Simulation summary

1. Ba3Hf2TiO9 (P-3m1), at 300 K: DFT-r2SCAN a-axis lattice thermal conductivity of a single 100 nm grain 4.4 W/(m K), lattice thermal conductivity κL of an individual 100 nm crystallite along the b axis 4.4 W/(m K), grain-interior phonon thermal conductivity parallel to c at 100 nm grain size 4.5 W/(m K)
2. Ca3C3Se (P1), at 300 K: DFT-r2SCAN a-axis lattice thermal conductivity of a single 100 nm grain 2.6 W/(m K), lattice thermal conductivity κL of an individual 100 nm crystallite along the b axis 2.2 W/(m K), grain-interior phonon thermal conductivity parallel to c at 100 nm grain size 2.3 W/(m K)
3. BaHf4(PO4)6 (R-3), at 300 K: DFT-r2SCAN grain-interior phonon thermal conductivity parallel to c at 100 nm grain size 1.0 W/(m K)
4. Lu3CuO6 (P-1), at 300 K: DFT-r2SCAN a-axis lattice thermal conductivity of a single 100 nm grain 4.7 W/(m K), lattice thermal conductivity κL of an individual 100 nm crystallite along the b axis 3.9 W/(m K), grain-interior phonon thermal conductivity parallel to c at 100 nm grain size 3.7 W/(m K)